Simulation summary

The (100) surface of Ti5NbSb2 (P-4m2) (ending in Ti over TiNbSb and, on the other side, ending in Ti2Sb over Ti) was studied in r2SCAN, where its average surface formation energy equals 1.71 J/m² and its mean surface stress (fxx + fyy)/2 (tension positive) equals 1.6 N/m.
Al3GaGeO8 (Cm, monoclinic) was studied in r2SCAN, where its cell volume per atom equals 10.2 Å^3/atom.